{"compound": "CuP2", "space_group": "P21/c", "method": "the study of doping limits (r2SCAN, against HSE06's band edges)", "n-type doping limit below the conduction-band bottom [eV]": 0.17, "p-type doping limit above the valence-band top [eV]": -0.82}
{"compound": "hexagonal CdS", "method": "the study of doping limits (r2SCAN+rVV10, against HSE06's band edges)", "n-type doping limit below the conduction-band bottom [eV]": -0.81, "p-type doping limit above the valence-band top [eV]": -0.05}